Simulation summary

Formula	Symmetry	Functional	Result
Ba2RhZrO6	Fm-3m	DFT-r2SCAN	highest NQR line (O) 1.41 MHz
IrRu2LaB2	Cmmm	DFT-r2SCAN	highest NQR line (B) 0.076 MHz